Calculated properties

crystal & space group & observed & theory & static dielectric constant κ \\
\hline
HfTa(PO4)3 & R3c & - & r2SCAN meta-GGA & 9.1 \\
BeMgZn2Te4 & P-42m & - & PBEsol+U+D3(BJ)-ATM & 9.7 \\
ordered Cd0.5Zn0.5P2 & C2221 & - & HSEsol & 16.8 \\
CsYCdSe3 & Cmcm & - & r²SCAN and r²SCAN+rVV10 & 11.0 \\
Cu2CdGeSe2S2 & C2 & - & r2SCAN meta-GGA & 12.5 \\
cubic Y2O3 & - & static permittivity 15 (approximate value) & r²SCANh & 12.3 \\
TiSn3O8 & Immm & - & HSE06 hybrid DFT & 19.8 \\
KCoO2 & I-42d & - & r²SCAN+U and HSE06 & 23.5 \\